{"compound": "Sc2W3O12 (scandium tungstate)", "space_group": "Pbcn, no. 60", "method": "DFT (r2SCAN)", "vib. entropy (50 K) [J/(mol K)]": 49, "vib. entropy (100 K) [J/(mol K)]": 128, "vib. entropy (200 K) [J/(mol K)]": 275, "vib. entropy (298 K) [J/(mol K)]": 389, "vib. entropy (600 K) [J/(mol K)]": 636, "vib. entropy (1000 K) [J/(mol K)]": 838}
{"compound": "Al2BaTe4", "space_group": "P4/nbm, no. 125", "method": "r²SCAN+rVV10", "vib. entropy (50 K) [J/(mol K)]": 54.6, "vib. entropy (100 K) [J/(mol K)]": 126.0, "vib. entropy (200 K) [J/(mol K)]": 222.6, "vib. entropy (298 K) [J/(mol K)]": 286.3, "vib. entropy (600 K) [J/(mol K)]": 404.6, "vib. entropy (1000 K) [J/(mol K)]": 492.8}